HfNa2Sc2Se6 (C2/m) was studied in r2SCAN+rVV10, where its effective mass of electrons at an angle of 2° to the crystallographic a axis equals 0.48 mₑ, its electron effective mass along b equals 0.56 mₑ and its electron mass 2° off the ab-plane normal equals 1.3 mₑ.
Ce2Rh2Ga (P-1) was studied in r2SCAN, where its Fermi-level DOS projected onto Ce 5d orbitals (per eV per Ce atom) equals 0.58, its Fermi-level DOS projected onto Ce 4f orbitals (per eV per Ce atom) equals 1.40, its Fermi-level DOS projected onto Rh 4d orbitals (per eV per Rh atom) equals 0.25, its Fermi-level DOS projected onto Ga 4s orbitals (per eV per Ga atom) equals 0.052 and its Fermi-level DOS projected onto Ga 4p orbitals (per eV per Ga atom) equals 0.39.
Within r2SCAN, SrAuScSe3 (Pnma) is found to have a computed lowest direct bandgap of 0.62 eV and a computed band-gap energy (incl. SOC) of 0.58 eV.
Within rMS-RPBEl, Ag4Ru (R-3m) is found to have a net magnetization of 0.24 Bohr magnetons per atom.